DFT results

[PBEsol+DMFT] NbSe2Cl2, sheet, +2% uniaxial strain in its plane, at right angles to a shortest lattice vector: largest lasting moment of a d shell in the paramagnet = 0.022 μB, largest instantaneous moment of a d shell = 1.579 μB
[r²SCAN] tetragonal Ta2Ru5Co (P4/mmm), under biaxial strain of +3% in the (100) plane, other dimensions fixed: mean distance to the nearest neighbour = 2.728 Å, shortest distance from Ru to its first shell of neighbours = 2.714 Å, longest distance from Ru to its first shell of neighbours = 2.829 Å
[r²SCAN shifted to the HSE06 gap] tetragonal Na2RuF6 (P4_2/mnm): refractive index at long wavelengths = 1.52, electronic permittivity = 2.30, refractive index at 589 nm = 1.53, birefringence at long wavelengths = 0.018, birefringence at 589 nm = 0.020, onset of direct absorption at 1 per μm = 3.49 eV
[r²SCAN] monoclinic YMg3Sn6 (P2_1/m): plasma frequency = 3.22 eV, rms Fermi velocity = 5.28 ×10⁵ m/s, resistivity times mean free path = 27.0 ×10⁻¹⁶ Ω m², lowest plasma frequency = 1.78 eV, highest plasma frequency = 4.18 eV, resistivity times mean free path along best axis = 16.9 ×10⁻¹⁶ Ω m²